First-principles data

Compound, Space group, Case, Functional, Remark, Result
Sc4TiO4Se4, No. 12, -, r2SCAN, -, field gradient Vzz (Ti) -8.04 ×10²¹ V/m²; field gradient's asymmetry (Ti) 0.31; quadrupole coupling size (Ti) 48.0 MHz; highest NQR line (Ti) 10.2 MHz
FeWCl5, No. 15, -, r2SCAN+U+rVV10, -, shear modulus 8.7 GPa; Young's modulus 22.8 GPa; Poisson ratio 0.32; density 4.25 g/cm³; hydrostatic bulk modulus 19.6 GPa; universal anisotropy index 2.5
Au4Zn8Ga, No. 25, -, r2SCAN, -, "electrons per atom (filled shells, Ga 4p) 2.6; band centre from the Fermi level (filled shells, Ga 4p) -4.05 eV"
ScZn12, No. 139, -, r2SCAN, -, interband ε2 (3 eV) 24; interband ε2 (5 eV) 4.0
La3AgSiS7, No. 173, Si vacancy, r2SCAN with HSE06 band edges, further charges may be stable, zero phonon line (electron capture at charge +1) 1.62 eV; relaxation energy (electron capture at charge +1) 0.67 eV; mean phonon energy (electron capture at charge +1) 23 meV; lower bound on the Huang Rhys factor (electron capture at charge +1) 28.9; classical barrier to nonradiative capture (electron capture at charge +1) 0.34 eV; emission peak if radiative (electron capture at charge +1) 0.95 eV
Ca2AlF7, No. 62, -, HSE06, -, theoretical least direct gap 9.60 eV
AgAuNb2Se4, P-3m1, -, r2SCAN, -, interband ε2 (0.5 eV) 0.07; interband ε2 (0.75 eV) 6.0; interband ε2 (1 eV) 11; interband ε2 (1.25 eV) 11; interband ε2 (1.5 eV) 13; interband ε2 (2 eV) 9.5
CaCTeO5, Pbca, "neutral O vacancy, site 8c at 0.16 0.5 0.42, O-rich", r2SCAN, -, unrelaxed formation energy 3.43 eV; change of net moment 0.0 μB